Simulation summary

Q: What does DFT (r2SCAN) give for Hf4MnCo3 (Pmmm)?
A: The ħω_p is 3.68 eV, the RMS Fermi velocity is 4.81 ×10⁵ m/s, the ρλ is 18.7 ×10⁻¹⁶ Ω m², the minimum plasma frequency is 3.40 eV, the maximum Drude plasma frequency is 3.83 eV and the ρλ product along the best axis is 17.0 ×10⁻¹⁶ Ω m².

Task: estimate the DFT (r2SCAN) result for Heusler Co2TiAl (Fm-3m, no. 225).
Answer: ħω_p 3.93 eV, RMS Fermi velocity 5.48 ×10⁵ m/s and ρλ 17.6 ×10⁻¹⁶ Ω m²

Q: What does r2SCAN+rVV10 give for CsMnZrS3 (Cmcm, no. 63)?
A: The ħω_p is 2.10 eV, the RMS Fermi velocity is 4.39 ×10⁵ m/s, the ρλ is 51.3 ×10⁻¹⁶ Ω m², the minimum plasma frequency is 0.14 eV, the maximum Drude plasma frequency is 3.06 eV and the ρλ product along the best axis is 25.9 ×10⁻¹⁶ Ω m².

Q: What does r2SCAN+rVV10 give for Sr3Sn2N2 (P21/m, no. 11)?
A: The ħω_p is 2.59 eV, the RMS Fermi velocity is 5.61 ×10⁵ m/s, the ρλ is 42.1 ×10⁻¹⁶ Ω m², the minimum plasma frequency is 0.46 eV, the maximum Drude plasma frequency is 4.40 eV and the ρλ product along the best axis is 14.6 ×10⁻¹⁶ Ω m².

Q: What does DFT (r2SCAN) give for ScNi6Si6 (P6/mmm, no. 191)?
A: The ħω_p is 3.23 eV, the RMS Fermi velocity is 4.01 ×10⁵ m/s, the ρλ is 20.7 ×10⁻¹⁶ Ω m², the minimum plasma frequency is 2.79 eV, the maximum Drude plasma frequency is 3.95 eV and the ρλ product along the best axis is 16.2 ×10⁻¹⁶ Ω m².

Task: estimate the DFT (r2SCAN) result for La2Pd3Ga9 (C2/c, no. 15).
Answer: ħω_p 2.84 eV, RMS Fermi velocity 3.88 ×10⁵ m/s, ρλ 25.5 ×10⁻¹⁶ Ω m², minimum plasma frequency 2.68 eV, maximum Drude plasma frequency 3.03 eV and ρλ product along the best axis 23.2 ×10⁻¹⁶ Ω m²

Q: What does DFT (r2SCAN) give for Sc2HfCo (Cmcm, no. 63)?
A: The ħω_p is 2.06 eV, the RMS Fermi velocity is 2.30 ×10⁵ m/s, the ρλ is 29.8 ×10⁻¹⁶ Ω m², the minimum plasma frequency is 1.07 eV, the maximum Drude plasma frequency is 2.98 eV and the ρλ product along the best axis is 15.1 ×10⁻¹⁶ Ω m².

Task: estimate the DFT (r2SCAN) result for Zr6Ir5Cu (Immm, no. 71).
Answer: ħω_p 4.79 eV, RMS Fermi velocity 4.31 ×10⁵ m/s, ρλ 10.2 ×10⁻¹⁶ Ω m², minimum plasma frequency 4.24 eV, maximum Drude plasma frequency 5.70 eV and ρλ product along the best axis 7.25 ×10⁻¹⁶ Ω m²

Q: What does DFT (r2SCAN) give for CuGa2 (Fm-3m, no. 225)?
A: The ħω_p is 9.20 eV, the RMS Fermi velocity is 13.3 ×10⁵ m/s and the ρλ is 7.86 ×10⁻¹⁶ Ω m².

Task: estimate the DFT (r2SCAN) result for La2Au4Al3Ge (P-4m2).
Answer: ħω_p 4.75 eV, RMS Fermi velocity 6.05 ×10⁵ m/s, ρλ 14.0 ×10⁻¹⁶ Ω m², minimum plasma frequency 3.19 eV, maximum Drude plasma frequency 5.36 eV and ρλ product along the best axis 11.4 ×10⁻¹⁶ Ω m²

Q: What does DFT (r2SCAN) give for MgFeIn4 (Pmma, no. 51)?
A: The ħω_p is 3.28 eV, the RMS Fermi velocity is 5.21 ×10⁵ m/s, the ρλ is 25.6 ×10⁻¹⁶ Ω m², the minimum plasma frequency is 2.32 eV, the maximum Drude plasma frequency is 4.21 eV and the ρλ product along the best axis is 16.4 ×10⁻¹⁶ Ω m².

Q: What does DFT (r2SCAN) give for NiCuAs (P4/nmm, no. 129)?
A: The ħω_p is 5.53 eV, the RMS Fermi velocity is 5.04 ×10⁵ m/s, the ρλ is 8.40 ×10⁻¹⁶ Ω m², the minimum plasma frequency is 5.25 eV, the maximum Drude plasma frequency is 5.66 eV and the ρλ product along the best axis is 7.92 ×10⁻¹⁶ Ω m².

Q: What does DFT (r2SCAN) give for BaAuGa2Sn (Imm2, no. 44)?
A: The ħω_p is 4.28 eV, the RMS Fermi velocity is 6.97 ×10⁵ m/s, the ρλ is 20.1 ×10⁻¹⁶ Ω m², the minimum plasma frequency is 3.54 eV, the maximum Drude plasma frequency is 5.18 eV and the ρλ product along the best axis is 13.8 ×10⁻¹⁶ Ω m².

Q: What does DFT (r2SCAN) give for EuPt2Si2 (P4/nmm, no. 129)?
A: The ħω_p is 3.66 eV, the RMS Fermi velocity is 3.77 ×10⁵ m/s, the ρλ is 15.3 ×10⁻¹⁶ Ω m², the minimum plasma frequency is 2.14 eV, the maximum Drude plasma frequency is 4.22 eV and the ρλ product along the best axis is 12.1 ×10⁻¹⁶ Ω m².

Task: estimate the r2SCAN+rVV10 result for Y4Bi3Te (I4/mmm, no. 139).
Answer: ħω_p 3.36 eV, RMS Fermi velocity 7.22 ×10⁵ m/s, ρλ 31.7 ×10⁻¹⁶ Ω m², minimum plasma frequency 3.32 eV, maximum Drude plasma frequency 3.39 eV and ρλ product along the best axis 30.4 ×10⁻¹⁶ Ω m²

Q: What does DFT (r2SCAN) give for Sc2BiO (P4/nmm, no. 129)?
A: The ħω_p is 3.31 eV, the RMS Fermi velocity is 4.21 ×10⁵ m/s, the ρλ is 19.7 ×10⁻¹⁶ Ω m², the minimum plasma frequency is 0.93 eV, the maximum Drude plasma frequency is 4.00 eV and the ρλ product along the best axis is 13.5 ×10⁻¹⁶ Ω m².

Task: estimate the r2SCAN+rVV10 result for BaNi2 (P21/m, no. 11).
Answer: ħω_p 2.47 eV, RMS Fermi velocity 2.76 ×10⁵ m/s, ρλ 25.4 ×10⁻¹⁶ Ω m², minimum plasma frequency 1.52 eV, maximum Drude plasma frequency 2.87 eV and ρλ product along the best axis 18.5 ×10⁻¹⁶ Ω m²

Task: estimate the DFT (r2SCAN) result for Pt8SiB2 (C2/m, no. 12).
Answer: ħω_p 5.04 eV, RMS Fermi velocity 6.38 ×10⁵ m/s, ρλ 13.1 ×10⁻¹⁶ Ω m², minimum plasma frequency 4.26 eV, maximum Drude plasma frequency 5.51 eV and ρλ product along the best axis 11.0 ×10⁻¹⁶ Ω m²

Task: estimate the DFT (r2SCAN) result for La2Pt4GaAl (P-3m1, no. 164).
Answer: ħω_p 4.72 eV, RMS Fermi velocity 6.26 ×10⁵ m/s, ρλ 15.0 ×10⁻¹⁶ Ω m², minimum plasma frequency 4.00 eV, maximum Drude plasma frequency 5.04 eV and ρλ product along the best axis 13.4 ×10⁻¹⁶ Ω m²

Task: estimate the DFT (r2SCAN) result for Pd3Pt2Zn3 (Immm, no. 71).
Answer: ħω_p 5.40 eV, RMS Fermi velocity 6.99 ×10⁵ m/s, ρλ 12.6 ×10⁻¹⁶ Ω m², minimum plasma frequency 4.89 eV, maximum Drude plasma frequency 6.26 eV and ρλ product along the best axis 9.74 ×10⁻¹⁶ Ω m²

Task: estimate the DFT (r2SCAN) result for HfZrNi (Ima2, no. 46).
Answer: ħω_p 2.40 eV, RMS Fermi velocity 2.13 ×10⁵ m/s, ρλ 20.1 ×10⁻¹⁶ Ω m², minimum plasma frequency 2.31 eV, maximum Drude plasma frequency 2.54 eV and ρλ product along the best axis 18.4 ×10⁻¹⁶ Ω m²

Q: What does DFT (r2SCAN) give for Ti3Bi (Pm-3n, no. 223)?
A: The ħω_p is 2.70 eV, the RMS Fermi velocity is 3.25 ×10⁵ m/s, the ρλ is 22.8 ×10⁻¹⁶ Ω m² and the charge-current spin polarization Pj is 16 %.

Task: estimate the DFT (r2SCAN) result for Y2NiAl4Ge2 (I4/mmm, no. 139).
Answer: ħω_p 3.77 eV, RMS Fermi velocity 5.38 ×10⁵ m/s, ρλ 20.1 ×10⁻¹⁶ Ω m², minimum plasma frequency 1.88 eV, maximum Drude plasma frequency 4.42 eV and ρλ product along the best axis 14.7 ×10⁻¹⁶ Ω m²

Task: estimate the DFT (r2SCAN) result for Ca2Ir3Ga (R-3m, no. 166).
Answer: ħω_p 3.37 eV, RMS Fermi velocity 3.53 ×10⁵ m/s, ρλ 16.9 ×10⁻¹⁶ Ω m², minimum plasma frequency 3.08 eV, maximum Drude plasma frequency 3.87 eV and ρλ product along the best axis 15.6 ×10⁻¹⁶ Ω m²